| compound | symmetry | case | theory | remark | result |
|---|---|---|---|---|---|
| WLuO4Cl | P-1 | n-type carriers | HSE06+SOC | - | Seebeck coefficient at 600 K and a carrier concentration of 1e+18 cm⁻³ -659 uV/K; Seebeck coefficient at 600 K and a carrier concentration of 1e+19 cm⁻³ -461 uV/K; Seebeck coefficient at 600 K and a carrier concentration of 1e+20 cm⁻³ -268 uV/K; Seebeck coefficient at 600 K and a carrier concentration of 1e+21 cm⁻³ -111 uV/K |
| TiSc2O5 | Cmcm | n-type carriers | HSE06+SOC | - | Seebeck coefficient at 600 K and a carrier concentration of 1e+18 cm⁻³ -835 uV/K; Seebeck coefficient at 600 K and a carrier concentration of 1e+19 cm⁻³ -637 uV/K; Seebeck coefficient at 600 K and a carrier concentration of 1e+20 cm⁻³ -438 uV/K; Seebeck coefficient at 600 K and a carrier concentration of 1e+21 cm⁻³ -240 uV/K |
| AuNa2As | Cmcm | n-type carriers | r2SCAN+SOC | The undoped crystal's own electrons and holes change the coefficient by 10 μV/K or more up to 10¹⁸ per cm³ at 600 K and up to 10¹⁹ at 900 K, and the second set's often at heavier doping and lower temperature too. Those values hang on the gap, and on giving electrons and holes the same relaxation time. r2SCAN usually makes a gap too narrow. HSE06 gives these bands a gap of 0.69 eV | Seebeck coefficient at 600 K and a carrier concentration of 1e+18 cm⁻³ -302 uV/K; Seebeck coefficient at 600 K and a carrier concentration of 1e+19 cm⁻³ -289 uV/K; Seebeck coefficient at 600 K and a carrier concentration of 1e+20 cm⁻³ -126 uV/K |
| Ba3CaPdO6 | R-3c | electrons | r2SCAN+SOC | The electrons are so heavy that they may hop rather than move in bands, which the calculation assumes | Seebeck coefficient at 600 K and a carrier concentration of 1e+18 cm⁻³ -812 uV/K; Seebeck coefficient at 600 K and a carrier concentration of 1e+19 cm⁻³ -614 uV/K; Seebeck coefficient at 600 K and a carrier concentration of 1e+20 cm⁻³ -416 uV/K; Seebeck coefficient at 600 K and a carrier concentration of 1e+21 cm⁻³ -216 uV/K |